| crystal | space group | case | method | remark | defect formation energy E^f for a mid-gap Fermi level [eV] |
|---|---|---|---|---|---|
| BaCuSi2P3 | P21/m | vacant P site (VP), site 4f at 0.38 0.55 0.25, in the growth that favours it most | r2SCAN with HSE06 band edges | - | 1.74 |
| HgGa4Sb4Te | R3m | Co atom occupying a Ga lattice site (CoGa), site 3a at 0 0 0.2, in the growth that favours it most | r2SCAN+rVV10 with HSE06 band edges | further charges may be stable | 1.48 |
| BaSr4Au2O8 | I4/mmm | vacant O site (VO), in the growth that favours it most | r2SCAN with HSE06 band edges | further charges may be stable | 1.73 |
| wollastonite-1A (calcium metasilicate) | - | Er atom occupying a Ca lattice site (ErCa), site 2i at 0.03 0.25 0.01, in the growth that favours it most | r2SCAN with HSE06 band edges | - | -0.75 |